DFT results

Formula & Symmetry & Method & Remark & γ$_{surf}$ [J/m²] \\
\hline
(112)-oriented BeN$_{4}$Si$_{2}$Zn surface & I$\bar{4}$, tetragonal & r2SCAN meta-GGA & may be polar & 3.0 \\